First-principles data

Within r²SCAN, ScV6Sn6 [P6/mmm, no. 191] is found to have a mean Bader charge (Sc) of 1.48 e, a mean Bader charge (V) of 0.53 e and a mean Bader charge (Sn) of -0.77 e.

Ca3Al2As4 [C2/c, no. 15] was studied in r²SCAN, where its mean Bader charge (Ca) equals 1.45 e, its mean Bader charge (Al) equals 2.04 e and its mean Bader charge (As) equals -2.11 e.

Within r²SCAN, Ca2Al2Ge3 [C2/m, no. 12] is found to have a mean Bader charge (Ca) of 1.40 e, a mean Bader charge (Al) of 1.65 e and a mean Bader charge (Ge) of -2.03 e.

Within r²SCAN, Hf2ZrPtAu2Al3 [Amm2, no. 38] is found to have a mean Bader charge (Hf) of 1.75 e, a mean Bader charge (Zr) of 1.69 e, a mean Bader charge (Pt) of -3.92 e, a mean Bader charge (Au) of -3.06 e and a mean Bader charge (Al) of 1.62 e.

Within r²SCAN+U, Np(PO4)F [Pnma] is found to have a mean Bader charge (Np) of 2.80 e, a mean Bader charge (P) of 3.89 e, a mean Bader charge (O) of -1.49 e and a mean Bader charge (F) of -0.75 e.

Within r²SCAN+U, NiHfF6 [R-3, no. 148] is found to have a mean Bader charge (Ni) of 1.55 e, a mean Bader charge (Hf) of 2.94 e and a mean Bader charge (F) of -0.75 e.

BaAgSF [P4/nmm] was studied in r²SCAN, where its mean Bader charge (Ag) equals 0.31 e, its mean Bader charge (Ba) equals 1.60 e, its mean Bader charge (S) equals -1.06 e and its mean Bader charge (F) equals -0.85 e.

Within r²SCAN, BaGa4O7 [C2/c, no. 15] is found to have a mean Bader charge (Ba) of 1.65 e, a mean Bader charge (Ga) of 1.94 e and a mean Bader charge (O) of -1.35 e.

Mg5In2Sn2 [C2/m, no. 12] was studied in r²SCAN, where its mean Bader charge (Mg) equals 1.40 e, its mean Bader charge (In) equals -1.14 e and its mean Bader charge (Sn) equals -2.36 e.

Within r²SCAN+rVV10, YSc4Sb5 [Immm, no. 71] is found to have a mean Bader charge (Y) of 1.70 e, a mean Bader charge (Sc) of 1.59 e and a mean Bader charge (Sb) of -1.61 e.

K2Tl3InCl6 [C2/m, no. 12] was studied in r²SCAN+rVV10, where its mean Bader charge (K) equals 0.85 e, its mean Bader charge (Tl) equals 0.72 e, its mean Bader charge (In) equals 0.78 e and its mean Bader charge (Cl) equals -0.77 e.

Within r²SCAN, Sc3Zn2Sn [Cmmm] is found to have a mean Bader charge (Sc) of 1.38 e, a mean Bader charge (Zn) of -1.26 e and a mean Bader charge (Sn) of -1.63 e.

Y7PdBr12 [R-3, no. 148] was studied in r²SCAN+rVV10, where its mean Bader charge (Y) equals 1.79 e, its mean Bader charge (Pd) equals -3.16 e and its mean Bader charge (Br) equals -0.78 e.

Rh4PdAl5 [P4/mmm, no. 123] was studied in r²SCAN, where its mean Bader charge (Rh) equals -2.13 e, its mean Bader charge (Pd) equals -1.66 e and its mean Bader charge (Al) equals 2.04 e.

Within r²SCAN, ZrIrSn [P-62c, no. 190] is found to have a mean Bader charge (Zr) of 1.69 e, a mean Bader charge (Ir) of -1.85 e and a mean Bader charge (Sn) of 0.16 e.

Within r²SCAN, MgTa2Co3Sb3 [Cc, no. 9] is found to have a mean Bader charge (Mg) of 1.61 e, a mean Bader charge (Ta) of 1.25 e, a mean Bader charge (Co) of -0.91 e and a mean Bader charge (Sb) of -0.46 e.